When C4H6N4 (C2/c, No. 15) is calculated with HSE06, the calculated bandgap is 3.13 eV.

We ran HSE06 on BiAsTeSeS (R3m, No. 160) and found that its calculated bandgap is 0.57 eV.

When CaMgVO4F (C2/c, No. 15) is calculated with r2SCAN, the calculated bandgap is 4.23 eV.

When Zn5Re2N8 (I-4m2, No. 119) is calculated with r2SCAN, the calculated bandgap is 1.09 eV.

When LiLa4RhO8 (Cmmm) is calculated with HSE06, the calculated bandgap is 1.84 eV.

We ran r2SCAN-L on K2NiF4-type Sr2MnO4 ((100) plane strained biaxially by +2.4%) (remark: not the ground state; doubtful: the gap is so narrow that the bands may be crossed or inverted) and found that its calculated bandgap is 0.13 eV.

We ran r2SCAN on AcRhF7 (P2_1, No. 4) and found that its calculated bandgap is 0.53 eV.

We ran HSE06+D3(BJ) on Zr2TiPtSe8 (P2/m, No. 10) (under 3 GPa) and found that its calculated bandgap is 0.00 eV.

When B2AsSb (R3m) (-1.5% uniaxial strain along [1-100]) is calculated with PBEsol, the calculated bandgap is 0.37 eV.

When Tl2MnSb2S6 (C2/m, No. 12) is calculated with HSE06, the calculated bandgap is 0.00 eV.

We ran HSE12s on ordered Ta0.5Nb0.5S2 (P-3m1, No. 164) ((0001) plane strained biaxially by +1%) and found that its calculated bandgap is 0.00 eV.

We ran HSE06 on C12H32O22Yb2 (P-1, No. 2) and found that its calculated bandgap is 4.90 eV.

We ran AM05 on LiCa2RuO6 (I4/m, No. 87) (ε_[110] = +1.6%, uniaxial) and found that its calculated bandgap is 0.00 eV.

When the (110) face of PtAgCu2 (P4/mmm, No. 123) (film 7.9 angstroms in thickness) is calculated with HSE06, the calculated bandgap is 0.00 eV.

When Ce2UNpN4 (P2/m, No. 10) is calculated with HSE06, the calculated bandgap is 0.00 eV.

We ran WC on the (110) face of CaMgY2 (P4/mmm, No. 123) (film 7.9 angstroms in thickness) and found that its calculated bandgap is 0.00 eV.